Calculated properties

Calculations on zinc blende aluminium arsenide (F-43m, No. 216) (temperature: 300) with r2SCAN+rVV10 yield a lattice thermal conductivity in its best direction at 300 K by the Boltzmann equation in r2SCAN of 100.45 W/(m K), a mean lattice thermal conductivity with one isotope of each element at 300 K by the Boltzmann equation in r2SCAN of 100.45 W/(m K), a share of the heat-carrying phonons' scattering that is by four-phonon collisions at 300 K by the Boltzmann equation in r2SCAN of 17.0 %, a free path beyond which half of the heat is carried at 300 K by the Boltzmann equation in r2SCAN of 386.3 nm, a lattice thermal conductivity along a at 300 K by the Boltzmann equation in r2SCAN of 100.45 W/(m K) and a lattice thermal conductivity along b at 300 K by the Boltzmann equation in r2SCAN of 100.45 W/(m K). When AlAs (F-43m) is measured, the thermal conductivity is 0.8 W/(cm K) (zincblende).
With r2SCAN+rVV10, we obtain for orthorhombic MgAl2SiN4 (Pmn2_1, No. 31) (temperature: 300) a lattice thermal conductivity in its best direction at 300 K by the Boltzmann equation in r2SCAN of 109.91 W/(m K), a mean lattice thermal conductivity with one isotope of each element at 300 K by the Boltzmann equation in r2SCAN of 110.51 W/(m K), a share of the heat-carrying phonons' scattering that is by four-phonon collisions at 300 K by the Boltzmann equation in r2SCAN of 1.9 %, a free path beyond which half of the heat is carried at 300 K by the Boltzmann equation in r2SCAN of 269.8 nm, a lattice thermal conductivity along a at 300 K by the Boltzmann equation in r2SCAN of 105.50 W/(m K) and a lattice thermal conductivity along b at 300 K by the Boltzmann equation in r2SCAN of 101.67 W/(m K).
With DFT (r2SCAN), we obtain for orthorhombic Sr2Fe2O5 (Pbam, No. 55) (temperature: 300) (remark: without scattering by spins) a lattice thermal conductivity in its best direction at 300 K by the Boltzmann equation in r2SCAN of 4.68 W/(m K), a mean lattice thermal conductivity with one isotope of each element at 300 K by the Boltzmann equation in r2SCAN of 4.43 W/(m K), a lattice thermal conductivity along a at 300 K by the Boltzmann equation in r2SCAN of 4.56 W/(m K), a lattice thermal conductivity along b at 300 K by the Boltzmann equation in r2SCAN of 4.01 W/(m K) and a lattice thermal conductivity along c at 300 K by the Boltzmann equation in r2SCAN of 4.68 W/(m K).
Calculations on monoclinic Ba2ZnO3 (C2/c, No. 15) with DFT (r2SCAN) yield a lattice thermal conductivity in its best direction at 300 K by the Boltzmann equation in r2SCAN of 2.19 W/(m K).
With DFT (r2SCAN), we obtain for PbHg2O4 (C2/m) a lattice thermal conductivity in its best direction at 300 K by the Boltzmann equation in r2SCAN of 10.40 W/(m K).
With DFT (r2SCAN), we obtain for orthorhombic KTaWSi4N8 (Pmm2, No. 25) (temperature: 300) a lattice thermal conductivity in its best direction at 300 K by the Boltzmann equation in r2SCAN of 73.05 W/(m K), a mean lattice thermal conductivity with one isotope of each element at 300 K by the Boltzmann equation in r2SCAN of 52.94 W/(m K), a share of the heat-carrying phonons' scattering that is by four-phonon collisions at 300 K by the Boltzmann equation in r2SCAN of 4.9 %, a free path beyond which half of the heat is carried at 300 K by the Boltzmann equation in r2SCAN of 67.4 nm, a lattice thermal conductivity along a at 300 K by the Boltzmann equation in r2SCAN of 1.98 W/(m K) and a lattice thermal conductivity along b at 300 K by the Boltzmann equation in r2SCAN of 73.05 W/(m K).
Calculations on monoclinic Ca2TiSnO6 (P2_1/c, No. 14) (temperature: 300) with DFT (r2SCAN) yield a lattice thermal conductivity in its best direction at 300 K by the Boltzmann equation in r2SCAN of 6.14 W/(m K), a mean lattice thermal conductivity with one isotope of each element at 300 K by the Boltzmann equation in r2SCAN of 5.81 W/(m K), a share of the heat-carrying phonons' scattering that is by four-phonon collisions at 300 K by the Boltzmann equation in r2SCAN of 7.9 %, a free path beyond which half of the heat is carried at 300 K by the Boltzmann equation in r2SCAN of 31.8 nm, a lattice thermal conductivity along a at 300 K by the Boltzmann equation in r2SCAN of 5.72 W/(m K) and a lattice thermal conductivity along b at 300 K by the Boltzmann equation in r2SCAN of 5.55 W/(m K).
With DFT (r2SCAN), we obtain for triclinic strontium metagermanate (P-1, No. 2) a lattice thermal conductivity in its best direction at 300 K by the Boltzmann equation in r2SCAN of 2.56 W/(m K).
With r2SCAN+rVV10, we obtain for rhombohedral ScAsTe3 (R3m, No. 160) (temperature: 300) a lattice thermal conductivity in its best direction at 300 K by the Boltzmann equation in r2SCAN of 2.84 W/(m K), a mean lattice thermal conductivity with one isotope of each element at 300 K by the Boltzmann equation in r2SCAN of 2.24 W/(m K), a share of the heat-carrying phonons' scattering that is by four-phonon collisions at 300 K by the Boltzmann equation in r2SCAN of 10.7 %, a free path beyond which half of the heat is carried at 300 K by the Boltzmann equation in r2SCAN of 15.3 nm, a lattice thermal conductivity along a at 300 K by the Boltzmann equation in r2SCAN of 2.84 W/(m K) and a lattice thermal conductivity along b at 300 K by the Boltzmann equation in r2SCAN of 2.84 W/(m K).
With r2SCAN+rVV10, we obtain for orthorhombic GaAl4Sb5 (Imm2, No. 44) a lattice thermal conductivity in its best direction at 300 K by the Boltzmann equation in r2SCAN of 41.83 W/(m K).
Calculations on monoclinic Na2AgAl3Se6 (C2/c, No. 15) (temperature: 300) with DFT (r2SCAN) yield a lattice thermal conductivity in its best direction at 300 K by the Boltzmann equation in r2SCAN of 0.60 W/(m K), a mean lattice thermal conductivity with one isotope of each element at 300 K by the Boltzmann equation in r2SCAN of 0.49 W/(m K), a share of the heat-carrying phonons' scattering that is by four-phonon collisions at 300 K by the Boltzmann equation in r2SCAN of 23.0 %, a free path beyond which half of the heat is carried at 300 K by the Boltzmann equation in r2SCAN of 3.8 nm, a lattice thermal conductivity along a at 300 K by the Boltzmann equation in r2SCAN of 0.60 W/(m K) and a lattice thermal conductivity along b at 300 K by the Boltzmann equation in r2SCAN of 0.53 W/(m K).
Calculations on rhombohedral ScAl(BO3)2 (R-3, No. 148) (temperature: 300, grain: 20) with DFT (r2SCAN) yield a lattice thermal conductivity in its best direction at 300 K by the Boltzmann equation in r2SCAN of 21.87 W/(m K), a mean lattice thermal conductivity with one isotope of each element at 300 K by the Boltzmann equation in r2SCAN of 21.05 W/(m K), a share of the heat-carrying phonons' scattering that is by four-phonon collisions at 300 K by the Boltzmann equation in r2SCAN of 3.0 %, a free path beyond which half of the heat is carried at 300 K by the Boltzmann equation in r2SCAN of 42.5 nm, a lattice thermal conductivity along a at 300 K by the Boltzmann equation in r2SCAN of 21.87 W/(m K) and a lattice thermal conductivity along b at 300 K by the Boltzmann equation in r2SCAN of 21.87 W/(m K).